First-principles data

crystal & symmetry & functional & ratio of absorption cross-section to particle volume for a small sphere suspended in water at wavelengths of 400 to 700 nm [μm²/μm³] & ratio of absorption cross-section to particle volume for a small sphere suspended in water at wavelengths of 700 to 1350 nm [μm²/μm³] \\
\hline
rhombohedral N1 P3 Sc8 Se4 & R$\bar{3}$m & DFT-r2SCAN & 12 & 14 \\